Computed values

Zr4AlGe7 (I-4m2), (116) slab / the study of adsorption in HSE06+D4 (starting from r²SCAN's structures) / HSE06+D4 adsorption energy of hydrogen: -0.52 eV / adsorption energy E_ads of OH calculated using HSE06 with the D4 dispersion correction: -1.666 eV / HSE06+D4 adsorption energy difference ΔE_H* − ΔE_OH*: 1.14 eV
Bi6TeO12 (R-3), (11-20) slab / the study of adsorption in HSE06+D4 (starting from r²SCAN's structures) / HSE06+D4 adsorption energy of hydrogen: 0.273 eV